First-principles data

At the r2SCAN meta-GGA level, Sc2MgPd4Al in P4/mmm shows a principal component of the electric field gradient at the magnesium site of 0.07 ×10²¹ V/m², an asymmetry parameter of the electric field gradient at Mg of 0.00, a Mg quadrupolar coupling constant CQ (absolute value) of 0.338 MHz, a max. NQR freq. (Mg) of 0.101 MHz, a principal component of the electric field gradient at the palladium site of 2.21 ×10²¹ V/m² and an asymmetry parameter of the electric field gradient at Pd of 0.74.